Crystal; Symmetry; Method; Electronic mean free path ℓ at T = 300 K [nm]
LiPdBe4; F-43m; phonons alone in PBEsol, at 300 K; 8.6
YPd; Cmcm; phonons alone in r2SCAN, at 300 K; 8.7